Computed values

Formula; Symmetry; Theory; Small-sphere absorption in water over the 400–700 nm range [μm²/μm³]; Small-sphere absorption in water over the 700–1350 nm range [μm²/μm³]
HfZr2Ni9; P4/mmm; DFT (r2SCAN); 7.7; 1.5